Calculations on CdNi$_{8}$Ca$_{3}$ [R3m] (P = 5 GPa) with PBEsol yield a volume per atom of 13.7 Å³/atom.